crystal; space group; system; functional; remark; result
WRuPtNi; Pmmm, no. 47; -; HSE06 hybrid DFT; -; "electronic DOS in a window of about ±0.4 eV centered on the Fermi energy 0.546 states/eV per atom; highest zone-center phonon frequency of the computed cell 238.5 cm^-1; E_mix (ref. WRu2Ni and WPt2Ni, both P4/mmm) -52.64 meV/atom"
ordered Ta0.25Nb0.75P; Cm, no. 8; -; SCAN+rVV10; doubtful: the average over energy may be far from the value at the Fermi level itself, and can even change the other way; electronic DOS in a window of about ±0.4 eV centered on the Fermi energy 0.198 states/eV per atom
CoCuIn2; P4/mmm, no. 123; In_Co^0 defect, supercell of 32 atoms; r2SCAN meta-GGA; -; "electronic DOS in a window of about ±0.4 eV centered on the Fermi energy 0.326 states/eV per atom; spin polarization P close to the Fermi level 0.92 %; total magnetic moment per cell 1.113 Bohr magnetons; largest local magnetic moment (spin contribution) 1.092 Bohr magnetons"
Mn2Ga2S5; P-3m1, no. 164; V_S^0 defect (6-fold site), supercell of 36 atoms; rVV10; "not the ground state; doubtful: the moment doesn't fit the electron count, so bands are partly filled on this k-mesh"; "electronic DOS in a window of about ±0.4 eV centered on the Fermi energy 0.302 states/eV per atom; spin polarization P close to the Fermi level -20.61 %; total magnetic moment per cell 36.28 Bohr magnetons; largest local magnetic moment (spin contribution) 4.146 Bohr magnetons"
Zr3GaN2; P63/mmc, no. 194; Zn_Ga defect, 1 out of 6; r2SCAN+SOC; -; electronic DOS in a window of about ±0.4 eV centered on the Fermi energy 0.444 states/eV per atom
Ti4Mn3Ir; Pmmm, no. 47; -; r2SCAN meta-GGA; doubtful; "electronic DOS in a window of about ±0.4 eV centered on the Fermi energy 0.640 states/eV per atom; spin polarization P close to the Fermi level -68.23 %; Hill shear modulus 79.41 GPa; isotropic Young's modulus in the Voigt–Reuss–Hill (VRH) scheme 202.2 GPa; largest local magnetic moment (spin contribution) 1.514 Bohr magnetons; Poisson's ratio (Voigt–Reuss–Hill average) 0.273"
CaCoSi; P4/nmm, no. 129; Rh_Co defect, 1 out of 8; r2SCAN meta-GGA; -; electronic DOS in a window of about ±0.4 eV centered on the Fermi energy 0.530 states/eV per atom
Ru2Al3; I4/mmm, no. 139; -; mBEEF; -; electronic DOS in a window of about ±0.4 eV centered on the Fermi energy 0.278 states/eV per atom
CaCuSb; F-43m, no. 216; -; DFT (PBEsol); -; electronic DOS in a window of about ±0.4 eV centered on the Fermi energy 0.083 states/eV per atom
Ir3Rh2; I4/mmm; neutral Ir vacancy (next to 4 Ir and 8 Rh), 25-atom cell; DFT (PBEsol); -; electronic DOS in a window of about ±0.4 eV centered on the Fermi energy 1.062 states/eV per atom
VCr5; Cmmm, no. 65; -; LAK; -; electronic DOS in a window of about ±0.4 eV centered on the Fermi energy 0.535 states/eV per atom
Ni3Ag2IrCu9; Cm; -; HISS; -; "electronic DOS in a window of about ±0.4 eV centered on the Fermi energy 0.246 states/eV per atom; spin polarization P close to the Fermi level -5.72 %; largest local magnetic moment (spin contribution) 0.975 Bohr magnetons"
TiTa3V8; P3m1, no. 156; -; DFT-LDA; -; electronic DOS in a window of about ±0.4 eV centered on the Fermi energy 1.211 states/eV per atom
Rh3Pt3Au2Zn4; I4/mmm, no. 139; -; HSE06 hybrid DFT; -; electronic DOS in a window of about ±0.4 eV centered on the Fermi energy 0.446 states/eV per atom
CdPbGePAs; P1, no. 1; -; r2SCAN+SOC; -; electronic DOS in a window of about ±0.4 eV centered on the Fermi energy 0.105 states/eV per atom
Mn2FeSi; I4/mmm, no. 139; Bi_Si defect, 1 out of 8; DFT-LDA; -; "electronic DOS in a window of about ±0.4 eV centered on the Fermi energy 1.041 states/eV per atom; spin polarization P close to the Fermi level 60.92 %; total magnetic moment per cell 17.23 Bohr magnetons; largest local magnetic moment (spin contribution) 2.497 Bohr magnetons"